Q: What does SevenNet-l3i5 (machine-learned potential) give for the sodium indium gallium telluride Na2InGaTe4 in Fmm2?
A: The mean atomic volume is 37.9 Å^3/atom.